First-principles data

SOGGA gives ZnAuLa₂Ge₂ (P-6m2) an E_form of -0.78 eV per atom.
r²SCAN+U predicts that the (201) surface of GeWO₄ (P2₁3) has a surface ionization potential of 6.96 eV.